First-principles data

| Compound | Space group | System | Theory | Remark | Result |
|---|---|---|---|---|---|
| Al2TeS2 | I41md | - | r2SCAN+rVV10 | - | convex hull distance ΔE_hull 0.0 meV atom⁻¹; atomisation energy per atom 4.25 eV atom⁻¹; density 3.24 g/cc; formation enthalpy with spin-orbit coupling -1.020 eV atom⁻¹ |
| 3R-WS2 | - | Re-for-W substitution (Re_W) | r2SCAN+rVV10 with HSE06 band edges | - | charge-state transition level (+/0) referenced to the VBM 1.09 eV; donor ionization energy (+/0) 0.52 eV; acceptor ionization energy (0/-) 1.39 eV; charge-state transition level (0/-) under the CBM 0.22 eV |
| SrFeTeO6 | C2, No. 5 | - | hybrid DFT (HSE06) | - | computed electronic band gap 2.0 eV |
| CaPd3Sn2 | P6/mmm, No. 191 | - | DFT (r2SCAN) | - | interband imaginary permittivity ε″ at 0.5 eV 49; interband imaginary permittivity ε″ at 0.75 eV 37; interband imaginary permittivity ε″ at 1 eV 26; interband imaginary permittivity ε″ at 1.25 eV 20; interband imaginary permittivity ε″ at 1.5 eV 17; interband imaginary permittivity ε″ at 2 eV 11 |
| Co2PdNb4Se12 | C2/m, No. 12 | - | r2SCAN+rVV10 | - | Co 3d PDOS per atom integrated over occupied states 7.8; E_F-referenced center of mass of the occupied Co 3d partial DOS -1.82 eV; Pd 4d PDOS per atom integrated over occupied states 8.9; E_F-referenced center of mass of the occupied Pd 4d partial DOS -2.96 eV; Nb 4d PDOS per atom integrated over occupied states 4.1; Se 4p PDOS per atom integrated over occupied states 4.3 |
| Hg3SSe2 | P3m1, No. 156 | +2% [0001] uniaxial strain | CAM-B3LYP | - | computed electronic band gap 2.2 eV |
| Ca5Pb3 | P6_3/mcm, No. 193 | Ag-for-Pb substitution (Ag_Pb), 1 of 12 replaced | BEEF-vdW | - | density of states within about 0.4 eV of the Fermi energy 0.580 states/eV per atom |
| Cs2RbV3F12 | P-1, No. 2 | - | hybrid DFT (HSE06) | - | computed electronic band gap 3.3 eV |
| SrB2S4 | P2_1/c, No. 14 | F-for-S substitution (F_S), 4e site at (0.27, 0.01, 0.86), most favorable growth conditions for the defect | r2SCAN with HSE06 band edges | - | formation energy at the VBM for charge state +1 -0.46 eV; formation energy at the VBM for charge state 0 1.99 eV; formation energy at the VBM for charge state -1 3.58 eV |
| Er2Ni2In | Cmmm, No. 65 | - | DFT (r2SCAN) | - | elastic stiffness constant C11 120 GPa; elastic stiffness constant C12 73.9 GPa; elastic stiffness constant C13 77.6 GPa; elastic stiffness constant C22 148 GPa; elastic stiffness constant C23 54.6 GPa; elastic stiffness constant C33 120 GPa |
| crystalline W3Ru gate on a-Al2O3 | - | - | r2SCAN with HSE06 band edges | a learned potential made the glass; doubtful | p-SBH 3.942 eV |
| TlBiOSe | P4/nmm, No. 129 | - | r2SCAN+rVV10 | - | in-plane (ab) hole effective mass 0.62 m_0; c-axis hole effective mass 0.54 m_0 |
| zircon-type ZrSiO4 | - | - | DFT (r2SCAN) | - | slope of E_g(T) at 300 K from lattice expansion alone -0.05 meV/K; lattice expansion contribution to the zero-point renormalization of the band gap -36 meV; ΔE_g(300 K) from thermal expansion (incl. zero-point) -43 meV |
| LaCoC2 | Cc, No. 9 | - | r2SCAN + SOC | The undoped crystal's own electrons and holes change the coefficient by 10 μV/K or more up to 10²⁰ per cm³ at 300 K, up to 10²¹ at 600 K and up to 10²¹ at 900 K, and the second set's often at heavier doping and lower temperature too. Those values, of which some even have their sign reversed, hang on the gap, and on giving electrons and holes the same relaxation time. r2SCAN usually makes a gap too narrow. HSE06 gives these bands a gap of 0.31 eV | intrinsic S at T = 300 K (DOS scattering model) -36 μV/K; intrinsic S at T = 600 K (DOS scattering model) -5 μV/K; intrinsic S at T = 900 K (DOS scattering model) -5 μV/K |
| Ca2YTe3 | P-3m1 | - | hybrid DFT (HSE06) | - | c33 74.45 GPa; c44 39.12 GPa; Poisson's ratio (Hill) 0.248; longitudinal acoustic velocity (polycrystalline average) 4.154 km s⁻¹; isotropic aggregate V_S 2.404 km s⁻¹; elastic Debye temperature θ_D 253.2 K |
| Mn2Al3 | P4_132, No. 213 | - | DFT (r2SCAN) | - | F_vib(50 K) 44 meV atom⁻¹; F_vib(100 K) 42 meV atom⁻¹; F_vib(200 K) 31 meV atom⁻¹; F_vib(298 K) 10 meV atom⁻¹; F_vib(600 K) -95 meV atom⁻¹; F_vib(1000 K) -292 meV atom⁻¹ |
| Li2CaMgBr4Cl2 | P1, No. 1 | +2% [010] uniaxial strain | DFT (r2SCAN) | without LO-TO splitting | maximum zone-center phonon frequency (no LO-TO splitting) 289 cm-1 |
| Nb5Ru | P4/mmm, No. 123 | - | hybrid DFT (HSE06) | - | formation enthalpy -0.2 eV atom⁻¹ |
| P42/mnm ZnF2(110) on P42/mnm MgF2(110) | - | - | r2SCAN+rVV10 | - | work of separation 1.63 J m-2; minimum interfacial distance 1.97 Å; interfacial dipole 0.0715 eV |
| Be2PoTe | P-4m2, No. 115 | - | HSE06+D3 | - | volume 22 Å3/atom |
| YPt6In | P4/mmm, No. 123 | - | DFT (r2SCAN) | - | free-carrier plasma frequency 4.40 eV; √⟨v_F²⟩ 4.05 ×10⁵ m/s; resistivity–mean free path product (ρλ) 11.9 ×10⁻¹⁶ Ω m²; lowest free-carrier plasma energy 4.13 eV; maximum plasma energy ħω_p 4.53 eV; resistivity–mean free path product along the best axis 11.5 ×10⁻¹⁶ Ω m² |
| RbPdHCl6 | P-1 | - | r2SCAN+rVV10 | - | hole mass m_h at 29 degrees from [110] 1.2 m_0; c-axis hole effective mass 1.9 m_0 |
| Ti3MoZn | Cmcm | - | DFT (r2SCAN) | - | magnitude of C_Q(Zn) 0.297 MHz; frequency of the uppermost Zn NQR line 0.081 MHz |
| Co8(AsPO7)(P2O7)3 | P1, No. 1 | - | r2SCAN+U | the crystal is unstable | ΔE for O2 release 2.52 eV per molecule |